r2SCAN meta-GGA predicts that FeWP₂ in P6₃/mmc has a unit cell volume of 104.6 Å³ and a number of formula units Z of 2.
r2SCAN+U+rVV10 predicts that InCrF₆ in C2/m has a unit cell volume (16 atoms) of 200.5 Å³.
DFT (PBEsol) predicts that Sn₄Ge₄SeTe₇ in Cm has a unit cell volume of 908.2 Å³, a number of atoms in the cell of 32 and a volume per atom of 28.38 Å³.
DFT (PBE) predicts that B2 TiRu has a unit cell volume (2 atoms) of 29.25 Å³.
PET-OMat-S (machine-learned potential) predicts that Rb2CuBi in Cmcm has a unit cell volume of 624.7 Å³ and a number of atoms in the cell of 16.
PET-MAD-S 1.6 (machine-learned potential) gives ZrAgGa in P6̄2m a unit cell volume (Z = 3) of 166.9 Å³.
MACE-MPA-0 (machine-learned potential) predicts that CaRhSi in P4/nmm has a unit cell volume (6 atoms) of 119.6 Å³.
r2SCAN+rVV10 gives Cu(OH)Cl in P2₁/c a unit cell volume of 200.3 Å³ and a number of atoms in the cell of 16.